P2O2Se [I4/mmm]
functional: BEEF-vdW
lowest optical phonon at the zone centre (negative if imaginary): -423.4 cm⁻¹

SrPb3S4 [R-3m], +1% [1-100] uniaxial strain
functional: GGA-PBEsol
lowest optical phonon at the zone centre (negative if imaginary): 36.46 cm⁻¹

NiBi2 [C2/m], uniaxially strained by +2.4% along [001], zero transverse strain
functional: PET-OMat-S (machine-learned potential)
lowest optical phonon at the zone centre (negative if imaginary): 53.18 cm⁻¹

NaNCO [R3m], at p = 10 GPa
functional: GGA-PBEsol
lowest optical phonon at the zone centre (negative if imaginary): 170.6 cm⁻¹

InAlPSb [Pmm2]
functional: GGA-PBEsol
lowest optical phonon at the zone centre (negative if imaginary): 62.76 cm⁻¹
mean lattice thermal conductivity at 300 K: 17.86 W/(m K)
mean lattice thermal conductivity at 300 K with a single isotope of each element: 17.99 W/(m K)

Y4In3GaSe2 [Pm], +1.6% [010] uniaxial strain
functional: r2SCAN meta-GGA
lowest optical phonon at the zone centre (negative if imaginary): 57.62 cm⁻¹

Ag2Pb2S3 [C2/m], same cell size and shape as Na2Pb2S3
functional: DFT-LDA
lowest optical phonon at the zone centre (negative if imaginary): 40.64 cm⁻¹

Li3Tl [Fm-3m], at p = 3 GPa
functional: BEEF-vdW
lowest optical phonon at the zone centre (negative if imaginary): 224.2 cm⁻¹

bismuth orthoniobate [I4_1/a]
functional: MACE-MPA-0 (machine-learned potential)
lowest optical phonon at the zone centre (negative if imaginary): 65.33 cm⁻¹

delafossite ScCuO2 [R-3m], +1.5% biaxial strain in the (11-20) plane
functional: HSE06 hybrid DFT
lowest optical phonon at the zone centre (negative if imaginary): 139.0 cm⁻¹

Li3SbS4 [P-43m]
functional: GGA-PBEsol
lowest optical phonon at the zone centre (negative if imaginary): 113.8 cm⁻¹
birefringence (extraordinary less ordinary index): 0.000

ZrTiCSe [P-6m2]
functional: MACE-MPA-0 (machine-learned potential)
lowest optical phonon at the zone centre (negative if imaginary): 89.33 cm⁻¹

AuLi [I41/amd]
functional: GGA-PBEsol
lowest optical phonon at the zone centre (negative if imaginary): 86.07 cm⁻¹

manganese(II) metasilicate [R-3], ε_biax = +0.8% in the (0001) plane
functional: GGA-PBEsol
lowest optical phonon at the zone centre (negative if imaginary): 166.0 cm⁻¹

Mn3Cu2Mg3 [Immm]
functional: PET-OMat-S (machine-learned potential)
lowest optical phonon at the zone centre (negative if imaginary): 98.91 cm⁻¹

ZrAg5O3 [P31m]
functional: GGA-PBEsol
lowest optical phonon at the zone centre (negative if imaginary): 54.20 cm⁻¹